First-principles data

compound, space group, functional, result
monoclinic K3SiTe3, C2/m, r2SCAN+rVV10, unit cell volume (Z = 4) 1024 Å³; volume per atom 36.57 Å³
orthorhombic W2GeSi3, Amm2, GGA-PBE, unit cell volume 169.0 Å³; number of formula units Z 2
orthorhombic Rh2VGe, Pmmn, r²SCAN, unit cell volume (8 atoms) 109.5 Å³
cubic perovskite lead zirconate, -, HSE06, unit cell volume 71.40 Å³; number of atoms in the cell 5; volume per atom 14.28 Å³
YMo2N5, C2/c, r2SCAN+rVV10, unit cell volume 686.7 Å³; number of formula units Z 8
RuAl3, P-3m1, r²SCAN, unit cell volume 60.06 Å³; number of atoms in the cell 4
cubic Cr4GaS8, F-43m, PET-OMat-S (machine-learned potential), unit cell volume (Z = 4) 970.8 Å³
hexagonal Mg2CrB6, P6/mmm, PET-OMat-S (machine-learned potential), unit cell volume (9 atoms) 80.54 Å³